Simulation summary

1. Zr2NbPd (P4/mmm), neutral Zr-on-Pd antisite, 32-atom cell, from the pure elements: HSE (remark: doubtful: it includes the strain energy of another functional's geometry) formation energy 2.45 eV
2. AlSiS$_3$ (P-31m, trigonal): r2SCAN+D3(BJ) (remark: without LO-TO splitting) highest Γ-point phonon frequency 625 1/cm
3. GdBi$_2$O$_4$I (P4/mmm, tetragonal), (0 0 1) surface, terminated by a half layer of I, with Bi beneath, from the bulk band edges: r²SCAN CBM depth below vacuum 5.10 eV
4. ZnGaAl$_6$ (P4/mmm, tetragonal): r²SCAN bare conduction-electron plasma energy E$_p$ 11.27 eV, lowest of the three principal unscreened plasma energies 11.19 eV, lowest plasmon energy 15.41 eV, localized surface plasmon resonance quality factor −ε$_1$/ε$_2$ at 633 nm 1.4, solar energy absorption of an opaque layer 10 %, light transmittance τ$_v$ of a 10 nm layer 7 %
5. Pr$_3$IrO$_7$ (Cmcm, orthorhombic): r²SCAN number of electrons in occupied 5d states per Pr atom 1.2, centroid of the occupied Pr 5d PDOS (E$_{VBM}$ = 0) -3.34 eV, number of electrons in occupied 5d states per Ir atom 6.3, centroid of the occupied Ir 5d PDOS (E$_{VBM}$ = 0) -4.37 eV, number of electrons in occupied 2p states per O atom 4.9, centroid of the occupied O 2p PDOS (E$_{VBM}$ = 0) -3.08 eV
6. orthorhombic dibarium silicate (Pnma, orthorhombic), H in an interstitial position, under the most favorable growth conditions for the defect: r2SCAN with HSE06 band edges formation energy in the +1 charge state with the Fermi level at the valence band maximum -1.97 eV, formation energy in the -1 charge state with the Fermi level at the valence band maximum 6.51 eV
7. RuZnGe4 (I4/mcm): r²SCAN real part of the relative permittivity at 633 nm 10, imaginary relative permittivity (2nk) at 633 nm 31
8. stibnite diantimony trisulfide (Pnma, orthorhombic): HSE06 with spin–orbit coupling σ$_a$/τ (undoped, 900 K) 3.5e-05 ×10¹⁸ per Ω m s, intrinsic electrical conductivity in the b direction divided by the relaxation time at 900 K 0.00038 ×10¹⁸ per Ω m s, c-axis electrical conductivity per relaxation time σ/τ of the undoped material at 900 K 8.4e-05 ×10¹⁸ per Ω m s
9. Ti3Ni3GeSi2 (Imm2): r²SCAN formation enthalpy -0.80 eV atom⁻¹
10. KZnP (P6$_3$/mmc, hexagonal), temperature: 600 K: r²SCAN median heat-carrier speed in the most thermally conductive direction 2.1 km s⁻¹, median lifetime of the phonons responsible for heat conduction along the easiest heat-flow direction 3.7 ps
11. Cd2Ta2O7 (Fd-3m), at 300 K: r²SCAN median free path ℓ of the phonons that carry heat 2.4 nm, median phonon group velocity (heat-carrying modes) 2.1 km s⁻¹, median phonon lifetime (heat-carrying modes) 1.3 ps
12. TaNb3C4 (Cmmm): r²SCAN formation enthalpy -0.65 eV atom⁻¹
13. V2O3(OH)3 (P-1): HSE computed VBM–CBM gap 1.41 eV
14. PtAu$_5$ (C2/m, monoclinic): r²SCAN D(E$_F$) 0.31 per eV per atom
15. hcp elemental cadmium: r²SCAN spectral width of the hyperbolic regime 0.00 eV, average interband dielectric loss factor ε″ over the 800–2500 nm band 27
16. Ti$_2$CF$_2$ MXene, ultrathin sheet, thickness 1 layer: r2SCAN+D3(BJ) computed VBM–CBM gap 0.00 eV
17. SnGeIn4Te8 (C2/m), sheet, 2 layers: r2SCAN+rVV10 cleavage energy 0.17 J/m^2
18. magnesium titanium trioxide (Pnma, orthorhombic), with the lattice vectors of MgSiO$_3$: HSE computed minimum direct band gap 4.248 eV; vs measured: unstrained MgTiO3 (R-3): band gap = 3.7 eV (298 K)
19. Pt$_7$InP$_2$ (I4/mmm, tetragonal): r²SCAN DOS at the Fermi level (SOC included) 0.25 per eV per atom
20. RuAu$_3$Al$_4$ (P4/mmm, tetragonal): r²SCAN computed VBM–CBM gap 0.00 eV
21. TiO$_2$(110) [P4$_2$/mnm] on a monoclinic AlWO$_4$(20-1) substrate: r2SCAN+rVV10 W$_{sep}$ 2.16 J/m^2, d$_{min}$ (film–substrate) 1.86 Å, interfacial dipole -0.258 eV
22. Ti$_3$GaC (Cmcm, orthorhombic), (1 3 0) surface: GGA-PBEsol workfunction 4.12 eV
23. Sc$_2$AlNbO$_7$ (C2/m, monoclinic), C2/m ordering, 0% unlike pairs: HSE computed VBM–CBM gap 3.08 eV
24. Pnma LaScO3(001) on Pm-3m RuAl(110): r2SCAN+rVV10 (remark: this method missed its lab check) clamped-ion relative permittivity of the film in the thickness direction 4.73